DFT results

Formula; Symmetry; Functional; Result
CrTiO3(OH); Pmc21; r²SCAN+U, with HSE06's ε∞; ω_max(Γ) with LO–TO splitting 3681 1/cm
Ni1 O3 Te1; Pnma, #62; r²SCAN+U, with HSE06's ε∞; ω_max(Γ) with LO–TO splitting 728 1/cm
M'-GdTaO4; -; r²SCAN, with HSE06's ε∞; ω_max(Γ) with LO–TO splitting 826 1/cm
Ca1 O8 V3; C2/m, #12; r²SCAN+U, with HSE06's ε∞; "ω_max(Γ) with LO–TO splitting 1024 1/cm; Pekar factor 1/ε∞ − 1/ε_0 0.183"